DFT results

MACE-MPA-0+D3(BJ) (machine-learned potential) gives an isolated sheet of 4H-CdI2 (P63mc) (3 layers) a cleavage energy of 0.2 J/m^2.
In the lab, unstrained CuI (F-43m) shows a band gap of 2.95 eV (298 K). PBE+D3(BJ) predicts that CuI (P4/nmm) (-1% uniaxial strain along [110]) has a calculated Eg (direct) of 1.478 eV.